SrAl2SnO6 (I-42m, #121) by DFT (PBEsol) => unit cell volume (Z = 2) 207.3 Å³, volume per atom 10.37 Å³
Hf2ZrCN (R3m, #160) by DFT (PBEsol) => unit cell volume (hexagonal axes, Z = 3) 215.4 Å³
SrLa2Ni2B2ON2 (I4/mmm, #139) by r2SCAN+rVV10 => unit cell volume 275.0 Å³, number of formula units Z 2
GaAlAsSb (P3m1, #156) by DFT (PBEsol) => unit cell volume 102.7 Å³, number of formula units Z 1, volume per atom 25.68 Å³
wurtzite-derived zinc silicon nitride by DFT (PBE) => unit cell volume 168.8 Å³, number of atoms in the cell 16, volume per atom 10.55 Å³
MnSnO4 (I4_1md, #109) by r2SCAN+U => unit cell volume (24 atoms) 256.8 Å³
Cd3Sb2 (P-3m1, #164) by DFT (r2SCAN) => unit cell volume 137.1 Å³, number of formula units Z 1, volume per atom 27.43 Å³
Cs2LaLuS4 (P-3m1, #164) by PET-MAD-S 1.6+D3(BJ) (machine-learned potential) => unit cell volume (Z = 1) 236.1 Å³